Simulation summary

Na2Er2B2SeO10(010) (P21/c) | r2SCAN | γ_surf: 0.88 J/m2
zinc-blende InP, pair made of cadmium at the indium position and cadmium at the indium position | HSE06 | transition level ε(2-/-) measured from the VBM: 0.35 eV | transition level ε(2-/-) measured down from the CBM: 1.00 eV
Ni3Pt2 (Cmmm) | r2SCAN | mean atomic volume: 12.6 Å³/atom
Sr2Pd2ZnGa (Ibam) | r2SCAN | ωp: 3.78 eV | √⟨v_F²⟩: 4.81 ×10⁵ m/s | electrical resistivity times electron MFP: 18.5 ×10⁻¹⁶ Ω m² | ħω_p,min: 1.79 eV | max. plasma freq.: 4.70 eV | ρλ along the most favorable axis: 12.3 ×10⁻¹⁶ Ω m²
SrCaSn (Pnma) | PET-MAD-S 1.6 (machine-learned potential) | max. Γ phonon freq. (computed cell): 185.8 cm^-1
SrPbCdO2Br2 (Cm) | r2SCAN | RMS atomic displacement (Br, a axis, 298 K): 0.143 Å | root-mean-square displacement of bromine atoms along b at 298 K: 0.126 Å | rms vibrational amplitude of bromine in the c direction at 298 K: 0.127 Å
Hf2TiNiRh2Al3 (Amm2) | r2SCAN | ε2 at 0.5 eV excluding the intraband (Drude) term: 28 | ε2 at 0.75 eV excluding the intraband (Drude) term: 29 | ε2 at 1 eV excluding the intraband (Drude) term: 45 | ε2 at 1.25 eV excluding the intraband (Drude) term: 41 | ε2 at 1.5 eV excluding the intraband (Drude) term: 32 | ε2 at 2 eV excluding the intraband (Drude) term: 24
SrPt3Al2 (P6/mmm) | r2SCAN | bulk elastic modulus: 140 GPa
C6H5FN2 (P-1), at 6 GPa | HSE06+BSE | EB of the lowest-lying direct exciton: 1.263 eV | optical gap (lowest bright exciton): 3.288 eV | refractive index at 589 nm including excitonic effects: 2.026
Li8SbS6 (R-3) | r2SCAN | ΔE_hull: 67 meV per atom | cohesive energy Ec: 3.40 eV per atom | density: 2.42 g/cm3 | formation energy per atom including spin-orbit coupling: -1.209 eV per atom
Ca2PtGa2 (C2/m) | r2SCAN | density of states at the Fermi level with spin-orbit coupling: 0.52 per eV per atom
CoSb2O4 (P42/m) | r2SCAN+U | rms vibrational amplitude of cobalt in the c direction at 298 K: 0.079 Å | rms thermal displacement of Co atoms normal to the c axis at 298 K: 0.104 Å | rms vibrational amplitude of antimony in the c direction at 298 K: 0.098 Å | rms thermal displacement of Sb atoms normal to the c axis at 298 K: 0.107 Å | rms vibrational amplitude of oxygen in the c direction at 298 K: 0.094 Å | rms thermal displacement of O atoms normal to the c axis at 298 K: 0.131 Å